Computed values

Sc2RuIn (space group P4/mmm)
functional: r²SCAN
⟨ε2^inter⟩ (800–2500 nm): 23

Sr2CaO3 (space group P-3m1)
functional: HSE06
electronic dielectric constant: 3.37
real part of the refractive index: 1.84
linear birefringence: 0.001
normal-incidence reflectance below the band gap: 0.087
high-frequency polarizability α∞: 10.1 Å³ per formula unit